First-principles data

LaSiO3F (No. 190) by r2SCAN => unit cell volume 473.0 Å³, number of formula units Z 6
Nb3V2CN4 (No. 38) by PBEsol => unit-cell volume (Z = 2) 197.7 Å³, volume per atom 9.885 Å³